DFT-r2SCAN run on YSc2AlS6 in R3, at 600 K finished: frequency below which heat is carried (50%) = 53 cm-1, frequency below which heat is carried (90%) = 154 cm-1